Computed values

At the r2SCAN with HSE06 band edges level, crystalline Tc on amorphous HfSiO4 (remark: a learned potential made the glass; doubtful) shows a hole barrier of 4.334 eV.
At the r2SCAN with HSE06 band edges level, largely disordered Y3Al in contact with amorphous HfO2, interfacial oxygen 4.5 nm⁻² (remark: a learned potential made the glass; doubtful) shows a hole barrier of 4.608 eV.